Computed values

According to r2SCAN+U, a (10-2)-oriented surface of Tutton's salt Cs2Mn(SO4)2·6H2O (terminated by H over H and H, from the bulk band edges) has a surface ionization energy of 5.11 eV.
According to HSE06 hybrid DFT, a (010)-oriented surface of Ca2O8Se3 in No. 2 (terminated by O over O, Se and Se, from the bulk band edges) has a surface ionization energy of 7.27 eV.
At the r2SCAN meta-GGA level, a (100)-oriented surface of AgAs3Si2 in No. 36 shows a surface ionization energy of 5.20 eV.
According to HSE06 hybrid DFT, a (110)-oriented surface of GeN4SnZn2 in No. 82 (terminated by N over ZnSn, from the bulk band edges) has a surface ionization energy of 6.18 eV.
At the r2SCAN meta-GGA level, a 2D sheet of Pt3S4Se4V in No. 6 (1-layer slab) (remark: doubtful) shows a surface ionization energy of 5.64 eV.
According to r2SCAN+rVV10, a (101)-oriented surface of S2SeZr in No. 11 (terminated by S over ZrS, Se and S, from the bulk band edges) has a surface ionization energy of 5.32 eV.
According to r2SCAN+U, a (100)-oriented surface of As2FeInO8 in No. 119 (terminated by 2 O over FeInAs2O4, from the bulk band edges) has a surface ionization energy of 8.44 eV.
At the DFT (PBEsol) level, the (100) surface of Ga4GeSb2Te in I-42m (6.0 Å film) shows a surface ionization energy of 4.67 eV.